We ran r²SCAN on Sc$_6$BiAs$_2$P$_3$ (#12) and found that its mean Bader basin volume (Sc) is 11.1 Å³, its mean Bader basin volume (Bi) is 34.8 Å³, its mean Bader basin volume (As) is 30.3 Å³ and its mean Bader basin volume (P) is 28.5 Å³.

When Sc$_3$Ga$_2$ (#140) is calculated with r²SCAN, the nearest neighbours (Ga–Ga) is 2.64 Å and the nearest neighbours (Sc–Ga) is 2.73 Å.

When Ag$_5$Cu$_3$HP$_4$O$_{16}$ (#15) is calculated with r²SCAN, the net magnetic moment is 0.03 μB per atom.

When NaLi$_2$VS$_4$ (#121) is calculated with r²SCAN, the field gradient Vzz (S) is 2.36 ×10²¹ V/m², the field gradient's asymmetry (S) is 0.16, the quadrupole coupling size (S) is 3.96 MHz and the highest NQR line (S) is 1.99 MHz.

We ran MS-B86bl on a (001) slab of Nb$_3$Ru (#63) (9.0 Å film) and found that its density of states within about 0.2 eV of the Fermi level is 0.952 states/eV per atom.

We ran r²SCAN on PtMoO$_5$ (#14) and found that its formation energy is -1.40 eV per atom.

When non-crystalline Si$_{0.92}$P$_{0.08}$O$_{2.04}$ is calculated with r2SCAN+rVV10 (remark: a learned potential made the glass), the density is 2.212 g/cm³, the Young's modulus is 59.764 GPa, the mean coordination of the cations is 3.985, the mean bond length is 1.614 Å and the formation energy is -2.895 eV/atom.

We ran r2SCAN+rVV10 with HSE06 band edges on a film of SrSb$_2$O$_6$(10$\bar{1}$2) (P$\bar{3}$1m) on SrTiO$_3$(100) (Pm$\bar{3}$m) and found that its valence offset (film less substrate) is -1.29 eV and its conduction offset (film less substrate) is 0.235 eV.

When BaNbO$_3$(100) (Pm$\bar{3}$m)/HfO$_2$(111) (P2$_1$/c) is calculated with r2SCAN+rVV10, the shortest distance across is 2.07 Å and the interface dipole is -1.01 eV.

When BaTb$_2$PdO$_5$ (#127) (at 600 K) is calculated with r²SCAN, the lattice thermal conductivity is 1.9 W/(m K), the isotopically pure lattice thermal conductivity is 1.9 W/(m K), the lattice thermal conductivity in 100 nm grains is 1.7 W/(m K), the lattice thermal diffusivity is 0.67 mm²/s, the isochoric heat capacity is 2.82 MJ/(m³ K) and the heat capacity weighted anharmonic linewidth percent of frequency is 6.7.

We ran r²SCAN on NbV2Al2 (C2/m) and found that its mean Bader basin volume (Nb) is 18.1 Å³, its mean Bader basin volume (V) is 13.6 Å³ and its mean Bader basin volume (Al) is 15.4 Å³.

When BeCr$_2$O$_4$ (#62) is calculated with HSE, the computed band gap is 4.56 eV.

We ran MS2 on MgCu$_2$In (#225) and found that its computed band gap is 0.00 eV.

When Ba$_3$Pd$_2$As$_3$ (#63) is calculated with r2SCAN+rVV10, the formation energy is -1.10 eV per atom.

When HfPb$_2$GeO$_8$ (#35) is calculated with GGA-PBEsol, the lowest optical phonon at the zone centre (negative if imaginary) is 63.93 cm⁻¹, the mean lattice thermal conductivity at 300 K is 10.32 W/(m K) and the mean lattice thermal conductivity at 300 K with a single isotope of each element is 10.37 W/(m K).

We ran GGA-PBEsol on Cu$_5$Si (#189) and found that its bulk modulus is 171 GPa.

When AuSn$_2$Te (#160) is calculated with r2SCAN+rVV10, the unscreened plasma energy of free electrons is 6.13 eV, the least unscreened plasma energy over polarisations is 5.87 eV, the lowest plasmon is 14.19 eV, the plasmonic quality −ε1/ε2 at 633 nm is 0.75, the sunlight absorbed by an opaque piece is 27 % and the daylight through a 10 nm film is 17 %.

We ran PBEsol + spin-orbit coupling on Sr$_2$ZnSn$_3$ (#194) and found that its resistivity rise at 300 K is 0.34 % per K, its resistivity at 77 K is 18 μΩ cm, its resistivity of 8nm wire along best of three axes at 300 K is 160 μΩ cm, its current weighted mean free path at 300 K is 12 nm, its Drude lifetime at 300 K is 25 fs and its electronic thermal conductivity by Wiedemann Franz at 300 K is 8.5 W/(m K).

When TaIn$_2$O$_4$ (#74) is calculated with HSE, the computed band gap is 0.00 eV.

We ran r²SCAN on Sr$_2$PdCuAl$_4$ (#38) and found that its absorption of a small sphere in water (400 to 700 nm) is 22 μm²/μm³ and its absorption of a small sphere in water (700 to 1350 nm) is 7.3 μm²/μm³.

When Cu(SO$_2$)$_4$(AsF$_6$)$_2$ (#14) is calculated with r2SCAN+rVV10, the density is 2.94 g/cm³, the energy above competing phases is 39 meV/atom and the cohesive energy is 3.81 eV/atom.

When Er$_2$Ni$_2$Al (#71) is calculated with r²SCAN, the formation energy is -0.58 eV per atom.

When In$_5$Al (#123) is calculated with r²SCAN, the states at the Fermi level is 0.42 per eV per atom.

When low-temperature Ru$_2$Ge$_3$ is calculated with r2SCAN + spin-orbit coupling (remark: The undoped crystal's own electrons and holes change the coefficient by 10 μV/K or more up to 10¹⁸ per cm³ at 600 K and up to 10¹⁹ at 900 K, and the second set's often at heavier doping and lower temperature too. Those values hang on the gap, and on giving electrons and holes the same relaxation time. In the DFT code and without spin-orbit coupling, HSE06 gives these bands a gap of 0.87 eV), the undoped Seebeck coefficient (300 K) is 671 μV/K, the undoped Seebeck coefficient (600 K) is 346 μV/K and the undoped Seebeck coefficient (900 K) is 228 μV/K.